Calculated properties

Calculations on cubic HfRuIrIn (F4̄3m) with r2SCAN meta-GGA yield a formation energy relative to the convex hull of 0.0 meV/atom, an atomization energy per atom of 6.25 eV atom⁻¹, an electronic DOS g(E_F) of 0.08 per eV per atom, a bare Sommerfeld coefficient of 0.80 mJ/(mol K²), a mass density of 14.63 g cm⁻³ and a formation energy E_f calculated with spin–orbit coupling (SOC) of -0.702 eV atom⁻¹.
Calculations on monoclinic Ti₂Cr₄C₃As₃ (C2/c) with r2SCAN meta-GGA yield a formation energy relative to the convex hull of 101 meV/atom, an atomization energy per atom of 4.99 eV atom⁻¹, an electronic DOS g(E_F) of 0.33 per eV per atom, a bare Sommerfeld coefficient of 9.2 mJ/(mol K²) and a mass density of 6.38 g cm⁻³.
Calculations on orthorhombic Rb₂LaNb₂O₇ (Cmcm) with r2SCAN meta-GGA yield a formation energy relative to the convex hull of 0.0 meV/atom, an atomization energy per atom of 6.10 eV atom⁻¹, an electronic DOS g(E_F) of 0.10 per eV per atom, a bare Sommerfeld coefficient of 2.9 mJ/(mol K²) and a mass density of 5.54 g cm⁻³.
Calculations on tetragonal Pd₁₂Zn₃In (P4/mmm) with r2SCAN meta-GGA yield a formation energy relative to the convex hull of 50 meV/atom, an atomization energy per atom of 3.85 eV atom⁻¹, an electronic DOS g(E_F) of 0.95 per eV per atom, a bare Sommerfeld coefficient of 35.8 mJ/(mol K²) and a mass density of 11.07 g cm⁻³.
With r2SCAN+rVV10, we obtain for SrGe2P2 (R-3m) a formation energy relative to the convex hull of 123 meV/atom, an atomization energy per atom of 3.91 eV atom⁻¹, an electronic DOS g(E_F) of 0.03 per eV per atom, a bare Sommerfeld coefficient of 0.35 mJ/(mol K²) and a mass density of 4.48 g cm⁻³.
Calculations on triclinic Ca₂CoFeO₆ (P1̄) with r2SCAN+U yield a formation energy relative to the convex hull of 62 meV/atom, an electronic DOS g(E_F) of 0.04 per eV per atom, a bare Sommerfeld coefficient of 0.9 mJ/(mol K²) and a mass density of 4.54 g cm⁻³.
Calculations on ZrVNi (Imma) with r2SCAN meta-GGA yield a formation energy relative to the convex hull of 99 meV/atom, an atomization energy per atom of 5.21 eV atom⁻¹, an electronic DOS g(E_F) of 1.21 per eV per atom, a bare Sommerfeld coefficient of 8.58 mJ/(mol K²) and a mass density of 7.28 g cm⁻³.
With r2SCAN meta-GGA, we obtain for monoclinic RbCoMnSe₃ (P2₁/m) a formation energy relative to the convex hull of 57 meV/atom, an atomization energy per atom of 3.53 eV atom⁻¹, an electronic DOS g(E_F) of 0.18 per eV per atom, a bare Sommerfeld coefficient of 2.52 mJ/(mol K²) and a mass density of 4.50 g cm⁻³.
With r2SCAN meta-GGA, we obtain for monoclinic Ca₁₇Mg₁₁Al (Cm) a formation energy relative to the convex hull of 59 meV/atom, an atomization energy per atom of 2.03 eV atom⁻¹, an electronic DOS g(E_F) of 0.75 per eV per atom, a bare Sommerfeld coefficient of 51.3 mJ/(mol K²) and a mass density of 1.69 g cm⁻³.
With r2SCAN meta-GGA, we obtain for monoclinic NiZrSe₂ (P2/m) a formation energy relative to the convex hull of 97 meV/atom, an atomization energy per atom of 4.94 eV atom⁻¹, an electronic DOS g(E_F) of 0.11 per eV per atom, a bare Sommerfeld coefficient of 1.04 mJ/(mol K²) and a mass density of 6.59 g cm⁻³.
Calculations on monoclinic Ba₃Ag₄Al₂ (C2/m) with r2SCAN meta-GGA yield a formation energy relative to the convex hull of 55 meV/atom, an atomization energy per atom of 2.99 eV atom⁻¹, an electronic DOS g(E_F) of 0.51 per eV per atom, a bare Sommerfeld coefficient of 10.89 mJ/(mol K²) and a mass density of 5.63 g cm⁻³.
Calculations on monoclinic Y₈PdCu₂ (C2/m) with r2SCAN meta-GGA yield a formation energy relative to the convex hull of 48 meV/atom, an atomization energy per atom of 4.29 eV atom⁻¹, an electronic DOS g(E_F) of 0.84 per eV per atom, a bare Sommerfeld coefficient of 21.8 mJ/(mol K²) and a mass density of 5.43 g cm⁻³.
Calculations on cubic VCrMnSi (F4̄3m) with r2SCAN meta-GGA yield a formation energy relative to the convex hull of 16 meV/atom, an atomization energy per atom of 4.37 eV atom⁻¹, an electronic DOS g(E_F) of 0.53 per eV per atom, a bare Sommerfeld coefficient of 5.00 mJ/(mol K²) and a mass density of 6.57 g cm⁻³.
Calculations on tetragonal Ti₃TcRh₂ (P4/mmm) with r2SCAN meta-GGA yield a formation energy relative to the convex hull of 5 meV/atom, an atomization energy per atom of 6.00 eV atom⁻¹, an electronic DOS g(E_F) of 0.59 per eV per atom, a bare Sommerfeld coefficient of 8.40 mJ/(mol K²) and a mass density of 8.41 g cm⁻³.
With r2SCAN meta-GGA, we obtain for orthorhombic Sr₄Ca₃ (Immm) a formation energy relative to the convex hull of 10 meV/atom, an atomization energy per atom of 1.92 eV atom⁻¹, an electronic DOS g(E_F) of 0.44 per eV per atom, a bare Sommerfeld coefficient of 7.28 mJ/(mol K²) and a mass density of 2.23 g cm⁻³.
With r2SCAN meta-GGA, we obtain for cubic YIrP (P2₁3) a formation energy relative to the convex hull of 0.0 meV/atom, an atomization energy per atom of 6.24 eV atom⁻¹, an electronic DOS g(E_F) of 0.18 per eV per atom, a bare Sommerfeld coefficient of 1.26 mJ/(mol K²), a mass density of 9.05 g cm⁻³ and a formation energy E_f calculated with spin–orbit coupling (SOC) of -1.346 eV atom⁻¹.
With r2SCAN meta-GGA, we obtain for triclinic FePd₈Au₃ (P1̄) a formation energy relative to the convex hull of 21 meV/atom, an atomization energy per atom of 4.08 eV atom⁻¹, an electronic DOS g(E_F) of 0.57 per eV per atom, a bare Sommerfeld coefficient of 16.2 mJ/(mol K²), a mass density of 13.47 g cm⁻³ and a formation energy E_f calculated with spin–orbit coupling (SOC) of -0.109 eV atom⁻¹.
With r2SCAN meta-GGA, we obtain for orthorhombic La₄CoSnBi (Cmcm) a formation energy relative to the convex hull of 14 meV/atom, an atomization energy per atom of 4.43 eV atom⁻¹, an electronic DOS g(E_F) of 0.47 per eV per atom, a bare Sommerfeld coefficient of 7.84 mJ/(mol K²), a mass density of 6.98 g cm⁻³ and a formation energy E_f calculated with spin–orbit coupling (SOC) of -0.704 eV atom⁻¹.
Calculations on orthorhombic VWAsP (Pmn2₁) with r2SCAN meta-GGA yield a formation energy relative to the convex hull of 61 meV/atom, an atomization energy per atom of 5.21 eV atom⁻¹, an electronic DOS g(E_F) of 0.43 per eV per atom, a bare Sommerfeld coefficient of 4.08 mJ/(mol K²), a mass density of 9.43 g cm⁻³ and a formation energy E_f calculated with spin–orbit coupling (SOC) of -0.469 eV atom⁻¹.
With r2SCAN meta-GGA, we obtain for monoclinic Na₃Ce₂MgS₆ (C2/m) a formation energy relative to the convex hull of 8 meV/atom, an atomization energy per atom of 4.42 eV atom⁻¹, an electronic DOS g(E_F) of 0.89 per eV per atom, a bare Sommerfeld coefficient of 25.1 mJ/(mol K²) and a mass density of 3.43 g cm⁻³.
Calculations on Mg3Ga9Al2 (Immm) with r2SCAN meta-GGA yield a formation energy relative to the convex hull of 76 meV/atom, an atomization energy per atom of 2.73 eV atom⁻¹, an electronic DOS g(E_F) of 0.30 per eV per atom, a bare Sommerfeld coefficient of 10.1 mJ/(mol K²) and a mass density of 4.92 g cm⁻³.
With r2SCAN meta-GGA, we obtain for NbRhAs2 (Pnma) a formation energy relative to the convex hull of 15 meV/atom, an atomization energy per atom of 5.06 eV atom⁻¹, an electronic DOS g(E_F) of 0.43 per eV per atom, a bare Sommerfeld coefficient of 4.04 mJ/(mol K²) and a mass density of 8.80 g cm⁻³.
Calculations on tetragonal SrAg₉Al₂ (I4₁/amd) with r2SCAN meta-GGA yield a formation energy relative to the convex hull of 19 meV/atom, an atomization energy per atom of 3.03 eV atom⁻¹, an electronic DOS g(E_F) of 0.34 per eV per atom, a bare Sommerfeld coefficient of 9.6 mJ/(mol K²) and a mass density of 8.05 g cm⁻³.
With r2SCAN meta-GGA, we obtain for rhombohedral SrCoSi₂ (R3̄m) a formation energy relative to the convex hull of 58 meV/atom, an atomization energy per atom of 4.42 eV atom⁻¹, an electronic DOS g(E_F) of 0.48 per eV per atom, a bare Sommerfeld coefficient of 4.52 mJ/(mol K²) and a mass density of 4.50 g cm⁻³.
With r2SCAN meta-GGA, we obtain for La3Rh2Pt7 (R-3m) a formation energy relative to the convex hull of 15 meV/atom, an atomization energy per atom of 6.14 eV atom⁻¹, an electronic DOS g(E_F) of 0.66 per eV per atom, a bare Sommerfeld coefficient of 18.6 mJ/(mol K²), a mass density of 14.45 g cm⁻³ and a formation energy E_f calculated with spin–orbit coupling (SOC) of -0.917 eV atom⁻¹.
With r2SCAN meta-GGA, we obtain for monoclinic Pt₂AgZn₆ (C2/m) a formation energy relative to the convex hull of 56 meV/atom, an atomization energy per atom of 2.90 eV atom⁻¹, an electronic DOS g(E_F) of 0.29 per eV per atom, a bare Sommerfeld coefficient of 6.12 mJ/(mol K²), a mass density of 11.43 g cm⁻³ and a formation energy E_f calculated with spin–orbit coupling (SOC) of -0.321 eV atom⁻¹.
Calculations on tetragonal Sr₂Pt₄AuIn₃ (P4̄m2) with r2SCAN meta-GGA yield a formation energy relative to the convex hull of 70 meV/atom, an atomization energy per atom of 4.42 eV atom⁻¹, an electronic DOS g(E_F) of 0.40 per eV per atom, a bare Sommerfeld coefficient of 9.4 mJ/(mol K²), a mass density of 11.1 g cm⁻³ and a formation energy E_f calculated with spin–orbit coupling (SOC) of -0.692 eV atom⁻¹.
With r2SCAN meta-GGA, we obtain for tetragonal Pd₆AlGe (P4/mmm) a formation energy relative to the convex hull of 69 meV/atom, an atomization energy per atom of 4.49 eV atom⁻¹, an electronic DOS g(E_F) of 0.69 per eV per atom, a bare Sommerfeld coefficient of 12.96 mJ/(mol K²) and a mass density of 10.46 g cm⁻³.
Calculations on tetragonal BaRhPdSn₂ (I4̄m2) with r2SCAN meta-GGA yield a formation energy relative to the convex hull of 42 meV/atom, an atomization energy per atom of 4.29 eV atom⁻¹, an electronic DOS g(E_F) of 0.63 per eV per atom, a bare Sommerfeld coefficient of 7.40 mJ/(mol K²), a mass density of 7.75 g cm⁻³ and a formation energy E_f calculated with spin–orbit coupling (SOC) of -0.664 eV atom⁻¹.
With r2SCAN meta-GGA, we obtain for orthorhombic La₃Co₄ (Immm) a formation energy relative to the convex hull of 91 meV/atom, an atomization energy per atom of 4.36 eV atom⁻¹, an electronic DOS g(E_F) of 0.31 per eV per atom, a bare Sommerfeld coefficient of 5.11 mJ/(mol K²) and a mass density of 7.06 g cm⁻³.
With r2SCAN meta-GGA, we obtain for orthorhombic V₁₂AuAl₃ (Pmmm) a formation energy relative to the convex hull of 64 meV/atom, an atomization energy per atom of 4.57 eV atom⁻¹, an electronic DOS g(E_F) of 1.12 per eV per atom, a bare Sommerfeld coefficient of 42.2 mJ/(mol K²), a mass density of 6.57 g cm⁻³ and a formation energy E_f calculated with spin–orbit coupling (SOC) of -0.185 eV atom⁻¹.
Calculations on hexagonal MnPtGa (P63/mmc) with r2SCAN meta-GGA yield a formation energy relative to the convex hull of 0.0 meV/atom, an atomization energy per atom of 4.57 eV atom⁻¹, an electronic DOS g(E_F) of 0.30 per eV per atom, a bare Sommerfeld coefficient of 2.13 mJ/(mol K²), a mass density of 11.74 g cm⁻³ and a formation energy E_f calculated with spin–orbit coupling (SOC) of -0.638 eV atom⁻¹.